First-principles data

- Mg$_{16}$Al$_{12}$F [Cm]: r²SCAN ΔE$_f$ -0.13 eV/atom
- HfV$_2$O$_6$ [C2/m]: HSE (remark: the magnetic order is undecided) magnetization M 0.00 μB per atom
- triclinic Tl2CoMnCl6 [P-1]: r2SCAN+U electron mass 10° off the [1−11] direction 14 mₑ, electron mass 6° off the [111] direction 15 mₑ, electron mass 12° off the [1−1−1] direction 30 mₑ
- Pd$_2$CuSn [Pmma]: r²SCAN bare Drude plasma energy 4.95 eV, lowest of the three principal unscreened plasma energies 4.53 eV, localised surface plasmon Q factor (−ε$_1$/ε$_2$) for 633 nm light 0.45, solar absorptance α$_s$ (opaque) 35 %, visible light transmittance of a 10 nm film 26 %, mean ε2 over 800–2500 nm (interband only, no Drude term) 31
- La$_2$Ga$_3$Ge$_2$ [C2/m]: r²SCAN DOS(E$_F$) 0.36 per eV per atom
- Be$_3$Mn$_4$Si$_3$O$_{12}$Se [P-43n]: r2SCAN+U electron band mass 0.45 mₑ
- AgSn$_4$Se$_8$ [R-3m]: r2SCAN+rVV10 visible light transmittance of a 10 nm film 54 %, width of the hyperbolic frequency range 0.00 eV, mean ε2 over 800–2500 nm (interband only, no Drude term) 3.3
- Rh2AuAl8 [C2/m]: r²SCAN free-carrier plasma frequency 4.21 eV, root mean square (RMS) electron velocity on the Fermi surface 7.58 ×10⁵ m/s, ρλ 22.2 ×10⁻¹⁶ Ω m², minimum plasma frequency 3.22 eV, maximum plasma energy ħω_p 4.91 eV, resistivity–mean free path product along the best axis 17.0 ×10⁻¹⁶ Ω m²
- Fe$_5$Ni$_2$ [R-3m]: r²SCAN maximum local magnetic moment 3.01 Bohr magnetons, spontaneous magnetization 2.26 T, spin polarization ratio at the Fermi energy (absolute value) 63 %, lowest energy among non-FM spin configurations, referenced to FM 129 meV per magnetic atom
- BeCd$_5$Te$_6$ [P3m1]: r²SCAN direction-averaged hole mass m$_h$ (harmonic mean) 0.285 mₑ
- Ni$_6$In$_2$N [Fm-3m], neutral vacant indium site (VIn), 36-site supercell: r²SCAN (remark: doubtful: the average over energy may be far from the value at the Fermi level itself, and can even change the other way) average DOS within approximately ±0.4 eV of the Fermi level 0.606 states/eV per atom
- AgGaSe2 [P-4m2]: r2SCAN+rVV10 zz component of the Se electric-field-gradient tensor in its principal axis system -24.4 ×10²¹ V/m², quadrupole asymmetry parameter for selenium 0.53
- BeSnAs$_2$ [Pna2$_1$]: r²SCAN theoretical density 5.18 g/cm³, decomposition energy (negative if stable) 9 meV/atom, cohesive energy 3.43 eV/atom
- KYSiS$_4$ [P2$_1$], conduction electrons: r2SCAN with spin–orbit coupling S (600 K, doping 1e+18 cm⁻³) -648 uV/K, S (600 K, doping 1e+19 cm⁻³) -449 uV/K, S (600 K, doping 1e+20 cm⁻³) -252 uV/K, S (600 K, doping 1e+21 cm⁻³) -69 uV/K
- Ag4In2Ga5 [Immm]: r²SCAN imaginary part of the interband dielectric function at 0.5 eV 158, imaginary part of the interband dielectric function at 0.75 eV 138, imaginary part of the interband dielectric function at 1 eV 84, imaginary part of the interband dielectric function at 1.25 eV 64, imaginary part of the interband dielectric function at 1.5 eV 44, imaginary part of the interband dielectric function at 2 eV 23
- BaCa7Mn15BeP16 [Cm], (010) surface: r²SCAN specific surface energy 0.95 J/m^2